Calculated properties

* CrSn2 (P6422): LDA (remark: another spin order may be lower) magnetic moment 2.06 μB/formula unit
* RbOH (P21/m): r2SCAN+rVV10 net moment per formula unit 0.00 μB
* CoSnO4 (P21/c): r2SCAN+U+rVV10 total spin moment per formula unit 0.00 μB
* V5B2As (I4/mcm): r2SCAN total magnetic moment 0.00 μB per formula unit
* Ba2MnSeO6 (P4/mmm): BEEF-vdW (remark: not the ground state) total magnetic moment 3.23 μB/formula unit
* Ni3TeO6 (R3): revTPSS total magnetic moment 2.0 μB per formula unit
* Ba2LuAuO4 (P4/mmm): r2SCAN total magnetic moment per formula unit 0.00 μB
* Pb2SeS (R-3m): r2SCAN+rVV10 total spin moment 0.00 μB/formula unit
* Cs2Cu2CrTe4 (C2/m): r2SCAN magnetic moment 2.83 μB per formula unit
* MnFeRh6 (P4/mmm): r2SCAN total magnetic moment 0.54 μB/formula unit
* Ru2Ni2GeSi (P4mm): optB88-vdW (remark: another spin order may be lower) magnetic moment 1.42 μB/formula unit
* VHf2Se6 (P-31m): HSE06 (remark: another spin order may be lower) total spin moment per formula unit 1.31 μB
* PtPdNiGa (Pmmm): OFR2 magnetic moment 0.74 μB/formula unit
* LiIn (P63/mmc): r2SCAN total magnetic moment 0.00 μB per formula unit
* TiHf2NbO8 (Pmmm): SCAN magnetic moment 0.41 μB/formula unit
* Ta5VPt2 (P-4m2): r2SCAN total magnetic moment 1.02 μB per formula unit
* KInTe2 (I4/mcm): r2SCANh magnetic moment per formula unit 0.00 μB
* ZnInAsTe (Pmn21): HSE06 total spin moment per formula unit 0.00 μB
* La2CrO4 (I4/mmm): PBE (remark: doubtful; other calculations of this phase find no net moment) net magnetic moment 2.48 μB/formula unit
* ScSi2O5(OH) (P-1): r2SCAN+rVV10 total spin moment 0.00 μB/formula unit
* huebnerite MnWO4: revPBE (remark: in its own antiferromagnetic order) total spin moment 0.00 μB/formula unit
* SmNi3Al4O12 (Im-3): r2SCAN (remark: 4f moments left out) total moment μ_tot 3.0 μB per formula unit
* MgFe2O3 (C2/m): AM05 (remark: not the ground state) total magnetic moment 0.00 μB per formula unit
* Cr5Si (Cmmm): r2SCAN magnetic moment 0.00 μB per formula unit